Calculated properties

When Y5Pd2Au intermetallic in No. 140 is calculated with DFT-r2SCAN, the volume is 25 Å^3/atom.

We ran an optimally tuned hybrid (PBE-based) on alpha-Bi2O3 and found that its optimally tuned α_SR is 19.3 % and its spatial spread of the Wannier orbital on which the hybrid functional is tuned is 1.21 Å².

We ran r²SCAN + spin-orbit coupling on valence-band holes in rubidium gold iodide RbAuI3 in No. 12 (remark: The undoped crystal's own electrons and holes change the coefficient by 10 μV/K or more up to 10¹⁹ per cm³ at 600 K and up to 10²⁰ at 900 K, and the second set's often at heavier doping and lower temperature too. Those values, of which some even have their sign reversed, hang on the gap, and on giving electrons and holes the same relaxation time. r2SCAN usually makes a gap too narrow. HSE06 gives these bands a gap of 0.79 eV) and found that its thermopower S with 1e+18 carriers/cm³ at room temperature is 510 uV/K, its thermopower S with 1e+19 carriers/cm³ at room temperature is 317 uV/K, its thermopower S with 1e+20 carriers/cm³ at room temperature is 152 uV/K and its thermopower S with 1e+21 carriers/cm³ at room temperature is 39 uV/K.

When ScRhPtIn intermetallic in No. 119 is calculated with DFT-r2SCAN, the mean Bader basin volume V_Bader of Sc is 9.8 Å³, the mean Bader basin volume V_Bader of Rh is 19.4 Å³, the mean Bader basin volume V_Bader of Pt is 22.3 Å³ and the mean Bader basin volume V_Bader of In is 15.7 Å³.